Compound & Symmetry & System & Functional & Remark & Result \\
\hline
Y2AsN3 & Cm & - & TASK & - & calculated energy difference ΔE$_g$ between the smallest direct and fundamental band gaps in TASK 1.08 eV \\
monoclinic La$_4$Ni$_2$Zn$_3$(100) surface & P2/m, No. 10 & top layer Zn, then La & r2SCAN & - & electron work function 2.9 eV \\
AgInTe$_2$ (001)/CsF (100) stack & - & - & r2SCAN+rVV10 & - & work of separation 0.13 J/m^2; shortest interatomic distance across the interface 2.67 Å; potential step due to the interface dipole 0.71 eV \\
TiP/Ge (001) Schottky junction & - & - & r2SCAN & - & interfacial energy σ 1.79 J/m^2 \\
monoclinic LaAgSnSe$_3$ & P2$_1$/m, No. 11 & - & r2SCAN+rVV10 & without LO-TO splitting & highest Γ-point phonon frequency 168 1/cm \\
orthorhombic Ba$_3$Mg$_2$Sn$_9$ & Immm, No. 71 & - & r2SCAN & - & ε$_2$^inter(3 eV) 18; ε$_2$^inter(5 eV) 4.3 \\
monoclinic KHBr & C2/m, No. 12 & - & r2SCAN+rVV10 & - & formation energy from the elements -1.3 eV/atom \\
monoclinic Sr$_2$Bi$_2$O$_5$ & P2$_1$/m, No. 11 & H in an interstitial position (H$_\text{i}$) & DD-RSH-CAM & further charges may be stable & ε(1+/1-) − E$_v$ 3.48 eV; E$_c$ − ε(1+/1-) 0.58 eV \\
trigonal MgPuI$_6$ & P$\bar{3}$1m, No. 162 & - & r2SCAN+rVV10 shifted to the HSE06 gap & - & refractive index in the long-wavelength limit 2.27; ε$_{inf}$ 5.15; real refractive index (589 nm) 2.29; long-wavelength birefringence 0.118; birefringence Δn at 589 nm 0.336; E$_{onset}$ (direct absorption, α = 1/μm) 1.46 eV \\
orthorhombic RbMn$_4$(PO$_4$)$_3$ & Pnnm, No. 58 & - & r2SCAN+U & - & electron effective mass m$_n$* (density of states) 0.53 m₀; effective DOS N$_c$ (T = 300 K) 9.5e+18 cm^-3; ΔE to next CB (same spin) 0.28 eV; effective hole mass 5.9 m₀; hole DOS mass m$_{dh}$ 5.6 m₀; hole effective density of states (Nv) at 300 K 3.3e+20 cm^-3 \\
orthorhombic NiPd$_2$B & Pmma, No. 51 & - & r2SCAN & - & stiffness matrix element C$_{11}$ 300 GPa; stiffness matrix element C$_{12}$ 143 GPa; stiffness matrix element C$_{13}$ 147 GPa; stiffness matrix element C$_{22}$ 263 GPa; stiffness matrix element C$_{23}$ 202 GPa; stiffness matrix element C$_{33}$ 283 GPa \\
Au3Ag & I4/mmm & (100) surface, 6.1 Å film & EAM (force field) & - & surface formation energy 1.0 J/m^2 \\
monoclinic Ba$_2$Ru$_3$O$_{10}$ & C2/m, No. 12 & - & r2SCAN+DMFT at 600 K & - & magnetic-ion character at the poorer band edge in DMFT, set to 0 if gapless or if a wide band determines the gap 0.00 % \\
C12H20Cl8N2Ni3O2 & P-1 & - & r2SCAN+rVV10 & - & incompressibility 19 GPa \\
tetragonal LaVO$_4$ & P4/nbm, No. 125 & - & r2SCAN & - & formation energy from the elements -3.2 eV/atom \\
TaNbRh2In & Cmcm & - & PBEsol & - & volume per atom 17 Å^3/atom \\